Calculations on tetragonal Al2 Cu1 Se4 (I$\bar{4}$, no. 82) (spin-orbit: if heavy) with linear response in r2SCAN yield an electron-phonon coupling strength from r²SCAN with any correction for spin-orbit interaction of 0.543.